Simulation summary

With r2SCAN, we obtain for Zr<sub>8</sub>S<sub>3</sub> (C2/m) a ΔE<sub>hull</sub> of 12 meV/atom, a cohesive energy E<sub>c</sub> of 5.96 eV per atom, a DOS at the Fermi level of 0.79 per eV per atom, an unenhanced Sommerfeld coefficient γ of 20.6 mJ/(mol K²) and a density ρ of 6.38 g/cc.
Calculations on WCr (Pm-3m) with r2SCAN yield a ΔE<sub>hull</sub> of 144 meV/atom, a cohesive energy E<sub>c</sub> of 5.58 eV per atom, a DOS at the Fermi level of 0.47 per eV per atom, an unenhanced Sommerfeld coefficient γ of 2.20 mJ/(mol K²), a density ρ of 14.35 g/cc and a heat of formation with spin-orbit effects included of 0.150 eV per atom.
Calculations on Ca2YPt4Ga3 (P-4m2) with r2SCAN yield a ΔE<sub>hull</sub> of 91 meV/atom, a cohesive energy E<sub>c</sub> of 4.93 eV per atom, a DOS at the Fermi level of 0.47 per eV per atom, an unenhanced Sommerfeld coefficient γ of 11.1 mJ/(mol K²), a density ρ of 9.57 g/cc and a heat of formation with spin-orbit effects included of -0.952 eV per atom.
With r2SCAN, we obtain for Y<sub>3</sub>Ga<sub>11</sub> (Immm) a ΔE<sub>hull</sub> of 43 meV/atom, a cohesive energy E<sub>c</sub> of 3.58 eV per atom, a DOS at the Fermi level of 0.25 per eV per atom, an unenhanced Sommerfeld coefficient γ of 8.1 mJ/(mol K²) and a density ρ of 6.49 g/cc.
Calculations on Ag<sub>4</sub>Au<sub>5</sub>Ga (P-1) with r2SCAN yield a ΔE<sub>hull</sub> of 31 meV/atom, a cohesive energy E<sub>c</sub> of 3.22 eV per atom, a DOS at the Fermi level of 0.27 per eV per atom, an unenhanced Sommerfeld coefficient γ of 6.3 mJ/(mol K²), a density ρ of 14.31 g/cc and a heat of formation with spin-orbit effects included of -0.074 eV per atom.
Calculations on La3Pd4 (R-3) with r2SCAN yield a ΔE<sub>hull</sub> of 8 meV/atom, a cohesive energy E<sub>c</sub> of 4.88 eV per atom, a DOS at the Fermi level of 0.60 per eV per atom, an unenhanced Sommerfeld coefficient γ of 9.94 mJ/(mol K²) and a density ρ of 8.50 g/cc.
With r2SCAN, we obtain for RhAgIn<sub>2</sub> (P4/mmm) a ΔE<sub>hull</sub> of 114 meV/atom, a cohesive energy E<sub>c</sub> of 3.49 eV per atom, a DOS at the Fermi level of 0.52 per eV per atom, an unenhanced Sommerfeld coefficient γ of 4.92 mJ/(mol K²) and a density ρ of 10.06 g/cc.
Calculations on WCo<sub>2</sub> (P6<sub>3</sub>/mmc) with r2SCAN yield a ΔE<sub>hull</sub> of 79 meV/atom, a cohesive energy E<sub>c</sub> of 5.73 eV per atom, a DOS at the Fermi level of 0.82 per eV per atom, an unenhanced Sommerfeld coefficient γ of 5.79 mJ/(mol K²), a density ρ of 13.73 g/cc and a heat of formation with spin-orbit effects included of 0.090 eV per atom.
With r2SCAN, we obtain for CoNi<sub>3</sub> (Pmmm) a ΔE<sub>hull</sub> of 10 meV/atom, a cohesive energy E<sub>c</sub> of 4.67 eV per atom, a DOS at the Fermi level of 1.02 per eV per atom, an unenhanced Sommerfeld coefficient γ of 9.60 mJ/(mol K²) and a density ρ of 9.24 g/cc.
With r2SCAN, we obtain for Zr2Ti2BiSb (I4mm) a ΔE<sub>hull</sub> of 5 meV/atom, a cohesive energy E<sub>c</sub> of 4.81 eV per atom, a DOS at the Fermi level of 0.45 per eV per atom, an unenhanced Sommerfeld coefficient γ of 6.36 mJ/(mol K²), a density ρ of 7.92 g/cc and a heat of formation with spin-orbit effects included of -0.529 eV per atom.
With r2SCAN, we obtain for IrPtZnGa (Pmmm) a ΔE<sub>hull</sub> of 48 meV/atom, a cohesive energy E<sub>c</sub> of 4.78 eV per atom, a DOS at the Fermi level of 0.27 per eV per atom, an unenhanced Sommerfeld coefficient γ of 2.52 mJ/(mol K²), a density ρ of 15.47 g/cc and a heat of formation with spin-orbit effects included of -0.474 eV per atom.
Calculations on VMoCo<sub>6</sub> (P-6m2) with r2SCAN yield a ΔE<sub>hull</sub> of 92 meV/atom, a cohesive energy E<sub>c</sub> of 4.78 eV per atom, a DOS at the Fermi level of 0.33 per eV per atom, an unenhanced Sommerfeld coefficient γ of 6.32 mJ/(mol K²) and a density ρ of 9.42 g/cc.